Calculated properties

AsGa₂P [No. 156] was studied in DFT (LDA), where its unit cell volume equals 84.62 Å³ and its number of atoms in the cell equals 4.
Ag2MoI4O14 [C2/c] was studied in PBE+U, where its volume of the unit cell (84 atoms) equals 1322 Å³.
Within r2SCAN+rVV10, Be3TeSe2 [Cc] is found to have a cell volume (24 atoms) of 450.2 Å³ and a volume per atom of 18.76 Å³.
WPtCu [P4/nmm] was studied in DFT (r2SCAN), where its volume of the unit cell equals 85.14 Å³ and its number of atoms in the cell equals 6.
Fe₆GaGe₃Ir₂ [No. 187] was studied in DFT (r2SCAN), where its cell volume (Z = 1) equals 159.5 Å³.
Within DFT (PBEsol), Br₂Rb [No. 12] is found to have a cell volume V of 476.5 Å³ and a number of atoms in the cell of 12.
BeSe₄Zn₃ [No. 215] was studied in PET-MAD-S 1.6 (machine-learned potential), where its unit cell volume equals 169.8 Å³ and its number of atoms in the cell equals 8.
Within PET-OMat-S (machine-learned potential), Al₆NbTi [No. 12] is found to have a unit cell volume of 255.2 Å³, a number of atoms in the cell of 16 and a volume per atom of 15.95 Å³.
beryllium telluride (BeTe) [No. 216] was studied in PBE+D4, where its volume of the unit cell (8 atoms) equals 175.3 Å³ and its volume per atom equals 21.91 Å³.
Within r2SCAN+rVV10, Cl₇Mg₂Tl₃ [No. 65] is found to have a volume of the unit cell (24 atoms) of 598.1 Å³ and a volume per atom of 24.92 Å³.
BCLaPt [No. 129] was studied in DFT (PBE), where its volume of the unit cell equals 122.9 Å³ and its number of atoms in the cell equals 8.
C₆H₇NTe₃ [No. 11] was studied in rVV10, where its unit-cell volume equals 492.9 Å³, its number of formula units Z equals 2 and its volume per atom equals 14.50 Å³.
AsAu₂O₈Sb [No. 5] was studied in DFT (PBE), where its conventional cell volume (24 atoms) equals 428.8 Å³.
γ-indium(III) selenide was studied in r2SCAN+rVV10, where its unit-cell volume equals 868.5 Å³ and its number of atoms in the cell equals 30.
BiNSe2F6 [Cmmm] was studied in HSE06+D3 (remark: doubtful: two programs disagree under rev-vdW-DF2), where its cell volume V equals 399.8 Å³ and its number of formula units Z equals 2.
Within DFT (r2SCAN), Li3C12Te [P-3m1] is found to have a volume of the conventional unit cell of 191.4 Å³ and a number of atoms in the cell of 16.